r2SCAN predicts that Ca2ZnN2 [I4/mmm] (at 300 K) has a lattice thermal conductivity within one 100 nm grain (a) of 6.9 W/(m K), a lattice thermal conductivity within one 100 nm grain (b) of 6.9 W/(m K) and a lattice thermal conductivity within one 100 nm grain (c) of 10 W/(m K). r²SCAN+U gives LiCoPO$_4$ [#15] (T = 300 K) a lattice thermal conductivity within one 100 nm grain (a) of 5.7 W/(m K), a lattice thermal conductivity within one 100 nm grain (b) of 4.9 W/(m K) and a lattice thermal conductivity within one 100 nm grain (c) of 5.5 W/(m K). r2SCAN predicts that CrAsTe [#29] (T = 600 K) has a lattice thermal conductivity within one 100 nm grain (a) of 4.2 W/(m K), a lattice thermal conductivity within one 100 nm grain (b) of 3.9 W/(m K) and a lattice thermal conductivity within one 100 nm grain (c) of 4.4 W/(m K). r2SCAN gives Al2O3 [Pbca] (at 300 K) a lattice thermal conductivity within one 100 nm grain (a) of 15 W/(m K), a lattice thermal conductivity within one 100 nm grain (b) of 13 W/(m K) and a lattice thermal conductivity within one 100 nm grain (c) of 11 W/(m K). r²SCAN+U gives 6H-A phase of Ba$_3$NiSb$_2$O$_9$ (T = 300 K) a lattice thermal conductivity within one 100 nm grain (a) of 2.1 W/(m K), a lattice thermal conductivity within one 100 nm grain (b) of 2.1 W/(m K) and a lattice thermal conductivity within one 100 nm grain (c) of 2.0 W/(m K). r²SCAN+U predicts that Ca2MoF8 [C2/m] (at 300 K) has a lattice thermal conductivity within one 100 nm grain (a) of 1.7 W/(m K), a lattice thermal conductivity within one 100 nm grain (b) of 3.9 W/(m K) and a lattice thermal conductivity within one 100 nm grain (c) of 1.7 W/(m K). r²SCAN+rVV10 gives TlRe$_3$Se$_4$Cl$_2$ [#2] (T = 300 K) a lattice thermal conductivity within one 100 nm grain (a) of 0.75 W/(m K), a lattice thermal conductivity within one 100 nm grain (b) of 0.36 W/(m K) and a lattice thermal conductivity within one 100 nm grain (c) of 0.37 W/(m K). r²SCAN+rVV10 predicts that Al$_3$AsTe$_3$ [#8] (T = 600 K) has a lattice thermal conductivity within one 100 nm grain (a) of 1.8 W/(m K), a lattice thermal conductivity within one 100 nm grain (b) of 4.3 W/(m K) and a lattice thermal conductivity within one 100 nm grain (c) of 2.0 W/(m K). r2SCAN gives TlSe-type KInS$_2$ (T = 300 K) a lattice thermal conductivity within one 100 nm grain (a) of 1.1 W/(m K), a lattice thermal conductivity within one 100 nm grain (b) of 1.1 W/(m K) and a lattice thermal conductivity within one 100 nm grain (c) of 3.9 W/(m K). r2SCAN predicts that Sr$_2$PtSnO$_6$ [#14] (T = 300 K) has a lattice thermal conductivity within one 100 nm grain (a) of 2.9 W/(m K), a lattice thermal conductivity within one 100 nm grain (b) of 2.8 W/(m K) and a lattice thermal conductivity within one 100 nm grain (c) of 2.9 W/(m K). r2SCAN gives B2AsP [P-4m2] (at 300 K) a lattice thermal conductivity within one 100 nm grain (a) of 81 W/(m K), a lattice thermal conductivity within one 100 nm grain (b) of 81 W/(m K) and a lattice thermal conductivity within one 100 nm grain (c) of 47 W/(m K). r2SCAN predicts that Ba$_2$H$_3$Br [#164] (T = 300 K) has a lattice thermal conductivity within one 100 nm grain (a) of 2.3 W/(m K), a lattice thermal conductivity within one 100 nm grain (b) of 2.3 W/(m K) and a lattice thermal conductivity within one 100 nm grain (c) of 1.9 W/(m K). r²SCAN+rVV10 gives β-ReCl$_4$ (T = 300 K) a lattice thermal conductivity within one 100 nm grain (a) of 1.6 W/(m K), a lattice thermal conductivity within one 100 nm grain (b) of 0.40 W/(m K) and a lattice thermal conductivity within one 100 nm grain (c) of 0.49 W/(m K). r2SCAN gives marcasite-type RuAs$_2$ [#58] (T = 300 K) a lattice thermal conductivity within one 100 nm grain (a) of 19 W/(m K), a lattice thermal conductivity within one 100 nm grain (b) of 20 W/(m K) and a lattice thermal conductivity within one 100 nm grain (c) of 22 W/(m K). r2SCAN gives Eu$_3$(BO$_3$)$_2$ [#15] (T = 600 K) a lattice thermal conductivity within one 100 nm grain (a) of 1.3 W/(m K), a lattice thermal conductivity within one 100 nm grain (b) of 1.4 W/(m K) and a lattice thermal conductivity within one 100 nm grain (c) of 1.2 W/(m K). r²SCAN+rVV10 predicts that Ba$_2$FeSbS$_5$ [#62] (T = 600 K) has a lattice thermal conductivity within one 100 nm grain (a) of 0.69 W/(m K), a lattice thermal conductivity within one 100 nm grain (b) of 0.75 W/(m K) and a lattice thermal conductivity within one 100 nm grain (c) of 0.68 W/(m K). r2SCAN predicts that SrCoOSe [#186] (T = 300 K) has a lattice thermal conductivity within one 100 nm grain (a) of 6.5 W/(m K), a lattice thermal conductivity within one 100 nm grain (b) of 6.5 W/(m K) and a lattice thermal conductivity within one 100 nm grain (c) of 3.1 W/(m K). r2SCAN gives Sr2Pd3O8 [R-3m] (at 600 K) a lattice thermal conductivity within one 100 nm grain (a) of 7.2 W/(m K), a lattice thermal conductivity within one 100 nm grain (b) of 7.2 W/(m K) and a lattice thermal conductivity within one 100 nm grain (c) of 4.3 W/(m K). r2SCAN predicts that BiAu$_3$O$_6$ [#12] (T = 600 K) has a lattice thermal conductivity within one 100 nm grain (a) of 1.5 W/(m K), a lattice thermal conductivity within one 100 nm grain (b) of 2.4 W/(m K) and a lattice thermal conductivity within one 100 nm grain (c) of 1.1 W/(m K). r²SCAN+U gives Y$_2$MnCrO$_6$ [#14] (T = 600 K) a lattice thermal conductivity within one 100 nm grain (a) of 3.1 W/(m K), a lattice thermal conductivity within one 100 nm grain (b) of 3.1 W/(m K) and a lattice thermal conductivity within one 100 nm grain (c) of 3.1 W/(m K). r²SCAN+U gives Zn$_2$Al$_3$CrO$_8$ [#166] (T = 300 K) a lattice thermal conductivity within one 100 nm grain (a) of 14 W/(m K), a lattice thermal conductivity within one 100 nm grain (b) of 14 W/(m K) and a lattice thermal conductivity within one 100 nm grain (c) of 15 W/(m K). r²SCAN+U predicts that Mg$_2$NiWO$_6$ [#146] (T = 600 K) has a lattice thermal conductivity within one 100 nm grain (a) of 2.7 W/(m K), a lattice thermal conductivity within one 100 nm grain (b) of 2.7 W/(m K) and a lattice thermal conductivity within one 100 nm grain (c) of 2.5 W/(m K). r2SCAN gives DyOF [#166] (T = 300 K) a lattice thermal conductivity within one 100 nm grain (a) of 5.4 W/(m K), a lattice thermal conductivity within one 100 nm grain (b) of 5.4 W/(m K) and a lattice thermal conductivity within one 100 nm grain (c) of 3.5 W/(m K). r2SCAN predicts that HgMoO$_4$ [#15] (T = 600 K) has a lattice thermal conductivity within one 100 nm grain (a) of 2.0 W/(m K), a lattice thermal conductivity within one 100 nm grain (b) of 0.82 W/(m K) and a lattice thermal conductivity within one 100 nm grain (c) of 1.6 W/(m K). r2SCAN gives LiZnPS$_4$ [#82] (T = 600 K) a lattice thermal conductivity within one 100 nm grain (a) of 1.5 W/(m K), a lattice thermal conductivity within one 100 nm grain (b) of 1.5 W/(m K) and a lattice thermal conductivity within one 100 nm grain (c) of 1.8 W/(m K). r²SCAN+U predicts that BaDyFe4O7 [P1] (at 300 K) has a lattice thermal conductivity within one 100 nm grain (a) of 0.93 W/(m K), a lattice thermal conductivity within one 100 nm grain (b) of 1.3 W/(m K) and a lattice thermal conductivity within one 100 nm grain (c) of 1.1 W/(m K). r2SCAN predicts that Cs$_4$CaMg$_3$F$_{12}$ [#166] (T = 600 K) has a lattice thermal conductivity within one 100 nm grain (a) of 0.87 W/(m K), a lattice thermal conductivity within one 100 nm grain (b) of 0.87 W/(m K) and a lattice thermal conductivity within one 100 nm grain (c) of 1.3 W/(m K). r2SCAN gives VN [I41md] (at 600 K) a lattice thermal conductivity within one 100 nm grain (a) of 42 W/(m K), a lattice thermal conductivity within one 100 nm grain (b) of 42 W/(m K) and a lattice thermal conductivity within one 100 nm grain (c) of 28 W/(m K). r²SCAN+U predicts that BaMn(PO$_4$)$_2$ [#12] (T = 600 K) has a lattice thermal conductivity within one 100 nm grain (a) of 1.6 W/(m K), a lattice thermal conductivity within one 100 nm grain (b) of 2.5 W/(m K) and a lattice thermal conductivity within one 100 nm grain (c) of 1.1 W/(m K). r2SCAN predicts that SrCuCrS3 [P21/m] (at 300 K) has a lattice thermal conductivity within one 100 nm grain (a) of 1.2 W/(m K), a lattice thermal conductivity within one 100 nm grain (b) of 3.2 W/(m K) and a lattice thermal conductivity within one 100 nm grain (c) of 1.6 W/(m K). r2SCAN gives K$_2$MgRuH$_6$ [#164] (T = 300 K) a lattice thermal conductivity within one 100 nm grain (a) of 2.4 W/(m K), a lattice thermal conductivity within one 100 nm grain (b) of 2.4 W/(m K) and a lattice thermal conductivity within one 100 nm grain (c) of 9.8 W/(m K). r2SCAN predicts that SrAl$_2$TeO$_6$ [#15] (T = 600 K) has a lattice thermal conductivity within one 100 nm grain (a) of 2.3 W/(m K), a lattice thermal conductivity within one 100 nm grain (b) of 1.9 W/(m K) and a lattice thermal conductivity within one 100 nm grain (c) of 2.9 W/(m K).